Simulation summary

Crystal	Symmetry	Method	States at the Fermi level [per eV per atom]
orthorhombic BaSr3Pt	Cmc2_1	r2SCAN+rVV10	0.63